Simulation summary

Calculations on cubic lanthanum gold oxide LaAu$_3$O$_4$ (Pm-3n) with r2SCAN meta-GGA yield a density of 11.20 g/cm³, a mean distance to the nearest neighbour of 2.245 Å, a lattice constant a of 6.175 Å and a mean distance from the Au site to its 4 nearest neighbours of 2.183 Å.
With r2SCAN+rVV10, we obtain for a-Se-As-Ge (30 at.% As and 20 at.% Ge, balance Se) (remark: a learned potential made the glass) a density of 4.45 g/cm³.
With r2SCAN+U, we obtain for a configurationally random alloy of (V$_x$Cr$_{1-x}$)$_2$WO$_6$ (x = 0.25) (P4$_2$/mnm) a density of 6.76 g/cm³ and a volume above Vegard's law of 0.0 %.
Calculations on tetragonal silver beryllium tin telluride Ag$_2$BeSnTe$_4$ (I-42m) with r2SCAN meta-GGA yield a density of 5.84 g/cm³, an energy above competing phases of 33 meV/atom and a cohesive energy of 2.94 eV/atom.